Crystal  Symmetry  Theory  Cell volume per atom [Å³ per atom]
hexagonal Bi2 Ca6 Ga1  #189  r²SCAN+rVV10  31.5